DFT results

Pd2PtCu3 (Cmmm, No. 65) / r2SCAN / ħω_p (intraband, unscreened): 6.17 eV / lowest of the three principal unscreened plasma energies: 5.88 eV / plasmonic quality factor −ε1/ε2 at 633 nm: 0.58 / solar energy absorption of an opaque layer: 32 % / fraction of daylight transmitted by a 10-nm-thick film: 28 % / spectral extent of optical hyperbolicity: 0.00 eV